r²SCAN+U+rVV10 predicts that RbAgFe2Cl8 (#12) has a VB1–VB2 splitting in the spin channel of the VBM of 0.02 eV. r2SCAN meta-GGA predicts that Ca2MgIrO6 (#12) has a VB1–VB2 splitting in the spin channel of the VBM of 0.25 eV. r²SCAN+U gives Mg2CoWO6 (R3) a VB1–VB2 splitting in the spin channel of the VBM of 0.15 eV. r²SCAN+U predicts that Pb2NiWO6 (Fm-3m) has a VB1–VB2 splitting in the spin channel of the VBM of 0.09 eV. r²SCAN+rVV10 gives Ag2Cu(SeO3)2 (C2/m) a VB1–VB2 splitting in the spin channel of the VBM of 0.20 eV. r2SCAN meta-GGA gives EuSi6ON8 (Imm2) a VB1–VB2 splitting in the spin channel of the VBM of 0.00 eV and an energy separation between the spin-up and spin-down valence-band maxima of 2.77 eV. r²SCAN+rVV10 predicts that CsTl2OsCl8 (#10) has a VB1–VB2 splitting in the spin channel of the VBM of 0.07 eV. r²SCAN+U gives RaSr2CoO5 (#140) a VB1–VB2 splitting in the spin channel of the VBM of 0.00 eV. r²SCAN+U predicts that FrMnGaF6 (Imma) has a VB1–VB2 splitting in the spin channel of the VBM of 0.36 eV. r2SCAN meta-GGA predicts that gadolinium pyrosilicate (#92) has a VB1–VB2 splitting in the spin channel of the VBM of 0.00 eV. r²SCAN+U+rVV10 gives FeNpBr6 (#162) a VB1–VB2 splitting in the spin channel of the VBM of 0.07 eV. r2SCAN meta-GGA gives AgPdRhF6 (#102) a VB1–VB2 splitting in the spin channel of the VBM of 0.00 eV.